Calculated properties

rubidium magnesium nickel chloride (RbMgNiCl₆) (C2, no. 5) by r²SCAN+U+rVV10 → mean net atomic charge of Rb from Bader analysis 0.89 e, mean net atomic charge of Mg from Bader analysis 1.74 e, mean net atomic charge of Ni from Bader analysis 1.19 e, mean net atomic charge of Cl from Bader analysis -0.64 e
lithium lead magnesium oxide (Li₂PbMgO₄) (I-4m2, no. 119) by DFT-r2SCAN → mean net atomic charge of Li from Bader analysis 0.90 e, mean net atomic charge of Pb from Bader analysis 2.10 e, mean net atomic charge of Mg from Bader analysis 1.75 e, mean net atomic charge of O from Bader analysis -1.41 e
KMgVBr6 (C2/c) by r²SCAN+U+rVV10 → mean net atomic charge of K from Bader analysis 0.86 e, mean net atomic charge of Mg from Bader analysis 1.71 e, mean net atomic charge of V from Bader analysis 1.66 e, mean net atomic charge of Br from Bader analysis -0.70 e
Na2 O4 Rb2 Si1 (Pbca, no. 61) by DFT-r2SCAN → mean net atomic charge of Rb from Bader analysis 0.82 e, mean net atomic charge of Na from Bader analysis 0.87 e, mean net atomic charge of Si from Bader analysis 3.27 e, mean net atomic charge of O from Bader analysis -1.66 e
Ca-Rh-Bi compound CaRh₄Bi₁₂ (Im-3, no. 204) by r²SCAN+rVV10 → mean net atomic charge of Ca from Bader analysis 1.39 e, mean net atomic charge of Rh from Bader analysis -0.59 e, mean net atomic charge of Bi from Bader analysis 0.08 e
C16H15NO5 (P21) by r²SCAN+rVV10 → mean net atomic charge of C from Bader analysis 0.37 e, mean net atomic charge of H from Bader analysis 0.08 e, mean net atomic charge of O from Bader analysis -1.19 e, mean net atomic charge of N from Bader analysis -1.27 e
francium sodium americium chloride (Fr₂NaAmCl₆) (Fm-3m, no. 225) by r²SCAN+rVV10 → mean net atomic charge of Fr from Bader analysis 0.89 e, mean net atomic charge of Na from Bader analysis 0.88 e, mean net atomic charge of Am from Bader analysis 2.00 e, mean net atomic charge of Cl from Bader analysis -0.78 e
NbP (I41md) by DFT-r2SCAN → mean net atomic charge of Nb from Bader analysis 1.23 e, mean net atomic charge of P from Bader analysis -1.23 e
cobalt aluminum silicide (Co₃AlSi₅) (C2/c, no. 15) by DFT-r2SCAN → mean net atomic charge of Co from Bader analysis -1.33 e, mean net atomic charge of Al from Bader analysis 2.16 e, mean net atomic charge of Si from Bader analysis 0.37 e
Cl6 Cs2 H1 Tl1 (I4mm, no. 107) by r²SCAN+rVV10 → mean net atomic charge of Cs from Bader analysis 0.88 e, mean net atomic charge of Tl from Bader analysis 1.33 e, mean net atomic charge of H from Bader analysis 0.37 e, mean net atomic charge of Cl from Bader analysis -0.58 e
Sc-Pt-Ag-Au compound Sc₄PtAgAu₂ (R-3m, no. 166) by DFT-r2SCAN → mean net atomic charge of Sc from Bader analysis 1.64 e, mean net atomic charge of Pt from Bader analysis -2.09 e, mean net atomic charge of Ag from Bader analysis -1.01 e, mean net atomic charge of Au from Bader analysis -1.72 e
Au1 C2 Ge1 Mn4 (P-6m2, no. 187) by DFT-r2SCAN → mean net atomic charge of Mn from Bader analysis 0.96 e, mean net atomic charge of Au from Bader analysis -0.64 e, mean net atomic charge of Ge from Bader analysis -0.46 e, mean net atomic charge of C from Bader analysis -1.38 e